Formula  Symmetry  Case  Functional  Result
Mg2Zn2Ta2O9  P3c1  gap: G0W0  the Bethe-Salpeter equation (on r2SCAN's bands, from G0W0's gap)  calculated optical gap (first bright exciton, based on the G₀W₀ band gap) 5.49 eV
Cs2TlSrBr5  P21  -  r2SCAN meta-GGA  volume 38.8 A^3/atom